DFT results

CrAl3Ga [R-3m]
functional: DFT (r2SCAN)
remark: doubtful: the cell and its end members may not have kept one structure
enthalpy of mixing ΔH_mix from the Im-3m end members CrGa4 and CrAl4: -8.225 meV/atom